formula & symmetry & system & functional & remark & result \\
\hline
Sc0.733Ca0.267Si & Cmcm & random alloy & DFT (r2SCAN) & - & heat of mixing 65.7 meV atom⁻¹; symmetric Margules parameter W 0.672 eV per shared site; density ρ 3.08 g/cm^3; relative volume deviation from Vegard's law -0.6 % \\
CaLu0.5Al1.5O4 & Pnma & random alloy & DFT (r2SCAN) & - & heat of mixing 60.3 meV atom⁻¹; symmetric Margules parameter W 1.125 eV per shared site; density ρ 5.33 g/cm^3; relative volume deviation from Vegard's law 0.7 % \\
Sc0.246Y0.754N & Fm-3m & random alloy & DFT (r2SCAN) & - & heat of mixing 47.0 meV atom⁻¹; symmetric Margules parameter W 0.506 eV per shared site; density ρ 5.51 g/cm^3; relative volume deviation from Vegard's law 0.6 % \\
Pb$_{0.25}$Ge$_{0.75}$Se & Pnma, no. 62 & random mixed crystal & r2SCAN+rVV10 & - & heat of mixing 17.0 meV atom⁻¹; symmetric Margules parameter W 0.182 eV per shared site; density ρ 6.11 g/cm^3; relative volume deviation from Vegard's law 0.9 % \\
Ni$_{2}$Hf$_{0.25}$Ta$_{0.75}$Al & Fm-3m, no. 225 & random mixed crystal & DFT (r2SCAN) & - & heat of mixing -3.9 meV atom⁻¹; symmetric Margules parameter W -0.084 eV per shared site; density ρ 10.17 g/cm^3; relative volume deviation from Vegard's law 0.1 % \\
ScPt$_{0.5}$Co$_{0.5}$Si & Pnma, no. 62 & random mixed crystal & DFT (r2SCAN) & - & heat of mixing 20.2 meV atom⁻¹; symmetric Margules parameter W 0.242 eV per shared site; density ρ 7.12 g/cm^3; relative volume deviation from Vegard's law 0.3 % \\
Nb$_{0.067}$Si$_{0.933}$C & F-43m, no. 216 & random mixed crystal & DFT (r2SCAN) & - & heat of mixing 80.0 meV atom⁻¹; symmetric Margules parameter W 2.571 eV per shared site; spin magnetisation per atom 0.03 μB per atom; density ρ 3.48 g/cm^3; relative volume deviation from Vegard's law 0.5 % \\
Cr0.75Fe2.25C & Pnma & random alloy & DFT (r2SCAN) & - & heat of mixing 26.9 meV atom⁻¹; symmetric Margules parameter W 0.191 eV per shared site; spin magnetisation per atom 1.20 μB per atom; density ρ 7.51 g/cm^3; relative volume deviation from Vegard's law 1.2 % \\
SrHf0.5Sn0.5O3 & I4/mcm & random alloy & DFT (r2SCAN) & The cell didn't keep the structure that is given, since the atoms of one kind of site moved 0.32 Å together, so its values are those of a distorted form & heat of mixing -10.5 meV atom⁻¹; symmetric Margules parameter W -0.210 eV per shared site; density ρ 7.00 g/cm^3; relative volume deviation from Vegard's law 0.1 % \\
Sr$_{2}$Cu$_{0.5}$Pd$_{0.5}$O$_{3}$ & Immm, no. 71 & random mixed crystal & DFT (r2SCAN) & - & heat of mixing -3.7 meV atom⁻¹; symmetric Margules parameter W -0.089 eV per shared site; spin magnetisation per atom 0.00 μB per atom; density ρ 5.78 g/cm^3; relative volume deviation from Vegard's law 0.0 % \\
Sc0.233Zr0.767Si & Cmcm & random alloy & DFT (r2SCAN) & - & heat of mixing 4.3 meV atom⁻¹; symmetric Margules parameter W 0.048 eV per shared site; density ρ 5.09 g/cm^3; relative volume deviation from Vegard's law -0.2 % \\
Lu$_{0.208}$Sc$_{1.792}$O$_{3}$ & Ia-3, no. 206 & random mixed crystal & DFT (r2SCAN) & - & heat of mixing 5.8 meV atom⁻¹; symmetric Margules parameter W 0.154 eV per shared site; density ρ 4.53 g/cm^3; relative volume deviation from Vegard's law 0.0 % \\